DFT results

crystal	symmetry	case	functional	remark	defect formation enthalpy with the Fermi energy at midgap [eV]
monoclinic RuPSe	P2_1/c, no. 14	substitutional O on the Se site, under the most favorable growth conditions for the defect	r2SCAN with HSE06 band edges	further charges may be stable	2.29
orthorhombic MoO3 (molybdenum(VI) oxide)	Pna2_1, no. 33	substitutional Cl on the O site, 4a site, fractional coordinates 0.25, 0.27, 0.04, growth limit where the defect forms most readily	r2SCAN with HSE06 band edges	further charges may be stable	0.52
orthorhombic ordered ZnTe0.8S0.2	Imm2, no. 44	interstitial H, under the most favorable growth conditions for the defect	r2SCAN+rVV10 with HSE06 band edges	-	1.83
hexagonal La3MgAlS7 (lanthanum magnesium aluminum sulfide)	P6_3, no. 173	substitutional Ca on the La site, under the most favorable growth conditions for the defect	r2SCAN with HSE06 band edges	-	0.06
orthorhombic PrBO3 (praseodymium borate)	Pnma, no. 62	missing Pr atom, under the most favorable growth conditions for the defect	r2SCAN with HSE06 band edges	further charges may be stable	1.38
monoclinic Ca3ZrSi2O9	P2_1/c, no. 14	substitutional Li on the Ca site, crystallographic site 4e at (0.36, 0.08, 0.39), synthesis conditions most favoring the defect	r2SCAN with HSE06 band edges	further charges may be stable	0.18
monoclinic K2ThSeS2	C2/m, no. 12	substitutional Y on the Th site, under the most favorable growth conditions for the defect	r2SCAN+rVV10 with HSE06 band edges	-	0.16
zinc-blende cadmium telluride	F-43m, no. 216	native Te interstitial, under the most favorable growth conditions for the defect	r2SCAN+rVV10 with HSE06 band edges	-	1.78
cubic Bi3Ga5O12 (bismuth gallium oxide)	Ia-3d, no. 230	interstitial H, under the most favorable growth conditions for the defect	r2SCAN with HSE06 band edges	-	0.87
monoclinic InSb2S4Cl	C2/m, no. 12	substitutional Te on the Sb site, 4i site, fractional coordinates 0.2, 0, 0.1, growth regime where this defect forms most readily	r2SCAN+rVV10 with HSE06 band edges	-	0.35
orthorhombic Mg2SiO4 (magnesium orthosilicate)	Cmc2_1, no. 36	substitutional Li on the Mg site, 4a site, fractional coordinates 0, 0.36, 0.17, growth limit where the defect forms most readily	r2SCAN with HSE06 band edges	further charges may be stable	-0.86
monoclinic Mg6SeS5	C2/m, no. 12	substitutional Al on the Mg site, Wyckoff position 8j (0.24, 0.33, 0.75), chemical potential limit giving the lowest defect formation energy	r2SCAN with HSE06 band edges	-	0.02
K3Zn2F7	I4/mmm	Zn on K's site, site 4e at 0 0 0.18, in the growth that favours it most	r2SCAN with HSE06 band edges	-	1.01
BaAgSeF	P4/nmm	Ag on Ba's site, in the growth that favours it most	r2SCAN with HSE06 band edges	-	0.71
tetragonal Ba2YHO3	P4/nmm, no. 129	missing O atom, 2c site at fractional coordinates (0.25, 0.25, 0.92), growth optimized for forming this defect	r2SCAN with HSE06 band edges	further charges may be stable	-1.37
tetragonal ordered Sr0.5Ca0.5Se	P4/nmm, no. 129	native Ca interstitial, under the most favorable growth conditions for the defect	r2SCAN+rVV10 with HSE06 band edges	further charges may be stable	1.09
monoclinic OsSbSe	P2_1/c, no. 14	substitutional As on the Se site, under the most favorable growth conditions for the defect	r2SCAN with HSE06 band edges	further charges may be stable	-0.17
Sr2Zn2O2SeS	P3m1	Pr on Sr's site, site 1a at 0 0 0, in the growth that favours it most	r2SCAN with HSE06 band edges	-	-0.16
rhombohedral NaErS2 (sodium erbium sulfide)	R-3m, no. 166	substitutional Cl on the S site, under the most favorable growth conditions for the defect	r2SCAN with HSE06 band edges	further charges may be stable	-0.62
cubic BaLa2O4 (barium lanthanum oxide)	Fd-3m, no. 227	substitutional F on the O site, under the most favorable growth conditions for the defect	r2SCAN with HSE06 band edges	-	-0.95
CuHg2AlTe4	Pmn21	N on Te's site, site 2a at 0 0.14 0.65, in the growth that favours it most	r2SCAN+rVV10 with HSE06 band edges	-	3.66
BaAgSb	P63/mmc	Ba on Ag's site, in the growth that favours it most	r2SCAN+rVV10 with HSE06 band edges	-	2.06
monoclinic Ag2CdSiSe3S	Cm, no. 8	substitutional In on the Cd site, under the most favorable growth conditions for the defect	r2SCAN+rVV10 with HSE06 band edges	-	0.45
C12H12CaN2O8	P21/c	C vacancy, site 4e at 0.28 0.58 0.06, in equilibrium with the phases into which the crystal would decompose	r2SCAN+rVV10 with HSE06 band edges	-	2.23
rhombohedral ordered Cd0.2Zn0.8Se	R3m, no. 160	substitutional Li on the Cd site, under the most favorable growth conditions for the defect	r2SCAN with HSE06 band edges	further charges may be stable	-0.18
calcite-type InBO3	R-3c	O vacancy, in the growth that favours it most	r2SCAN with HSE06 band edges	-	1.58
orthorhombic CaF2 (calcium fluoride)	Pnma, no. 62	substitutional La on the Ca site, under the most favorable growth conditions for the defect	r2SCAN with HSE06 band edges	further charges may be stable	-2.06
trigonal MoSeS (molybdenum sulfide selenide)	P-3m1, no. 164	Se-on-S antisite, under the most favorable growth conditions for the defect	r2SCAN+rVV10 with HSE06 band edges	-	-0.05
orthorhombic MgPt3O6 (magnesium platinum oxide)	Cmmm, no. 65	missing O atom, 8p position, fractional coordinates 0.21, 0.37, 0, host decomposition products as atomic reservoirs	r2SCAN with HSE06 band edges	-	1.18
PbSb2O6-type calcium metaantimonate	-	substitutional F on the O site, under the most favorable growth conditions for the defect	r2SCAN with HSE06 band edges	further charges may be stable	0.23
orthorhombic CsNb4Br11 (cesium niobium bromide)	Pmma, no. 51	substitutional Se on the Br site, Wyckoff position 4j (0.09, 0.5, 0.22), chemical potential limit giving the lowest defect formation energy	r2SCAN+rVV10 with HSE06 band edges	-	0.06
orthorhombic Sr2BN2F	Pnma, no. 62	missing Sr atom, 4c site at fractional coordinates (0.18, 0.25, 0.52), growth optimized for forming this defect	r2SCAN with HSE06 band edges	further charges may be stable	3.22